According to r2SCAN+DMFT at 600 K with a fixed double counting, paramagnetic, HfTi7MnB18 (space group P6mm, hexagonal) has a charge gap of the paramagnetic DMFT solution of 0.0 eV, a DMFT local moment μ_loc (instantaneous) of 2.61 μB and a long-time local moment from DMFT of 1.97 μB.
According to PBEsol+DMFT at 600 K with a fixed double counting, paramagnetic, Ba3Fe2Sc2As2O5 (space group I4/mmm, tetragonal) (double counting: fixed, bands: pbesol, kelvin: 600) has a charge gap of the paramagnetic DMFT solution of 0.0 eV, a largest long-lived local moment along one axis in paramagnetic DMFT of 1.97 μB and a highest DMFT-calculated instantaneous local moment along the quantization axis of 2.47 μB.